First-principles data

crystal & system & method & remark & change in n-type Schottky barrier height (doped − undoped) [eV] \\
\hline
boron replacing silicon at the interface between NiSi(101) and Si(111) & 0.97×10¹⁴ per cm² & r2SCAN meta-GGA & the Fermi level reaches a band edge; an idealized interface; this method failed its lab check & 0.30 \\
Sn-for-Ga substitution at the Pd/GaAs interface, Pd(001) on GaAs(001) & 1.56×10¹⁴ per cm² & r2SCAN meta-GGA & a lone dopant may differ; an idealized interface; this method failed its lab check on Si and Ge & 0.01 \\